{"compound": "monoclinic Mg-Ga compound Mg6Ga5", "space_group": "C2/m", "method": "r²SCAN", "Ga 4s contribution to N(EF) in states per eV per Ga atom": 0.099, "Ga 4p contribution to N(EF) in states per eV per Ga atom": 0.42}